First-principles data

Calculations on Eu2Cl5 (europium chloride) (space group C2/c) with r2SCAN+rVV10 yield a net magnetic moment μ of 1.86 μ_B/atom.
Calculations on Sn2Mn3S3Se2 (space group R3m) (on the lattice of Sn2Cd3S3Se2) with DFT-PBEsol yield a DOS within ~0.2 eV of E_F of 0.333 states/eV per atom, a spin polarization ratio near the Fermi energy of -20.22 % and a largest local spin magnetic moment μ_spin of 4.341 Bohr magnetons.